First-principles data

When GdTeAt [Pmmn] is calculated with HSE06, the calculated electronic band gap is 2.03 eV.